Computed values

| crystal | symmetry | functional | mass per unit volume [g/cm3] | energy relative to competing phases [meV/atom] |
|---|---|---|---|---|
| BaNi2(PO4)2 | R-3 | r²SCAN+U | 4.73 | -53 |